DFT results

compound & space group & theory & electron mass (at 12° from [10−1]) [m_e] & electron mass (along b) [m_e] & electron mass (at 9° from [101]) [m_e] \\
\hline
K3Hg2SbO6 & C2/m & DFT (r2SCAN) & 0.35 & 0.61 & 0.73 \\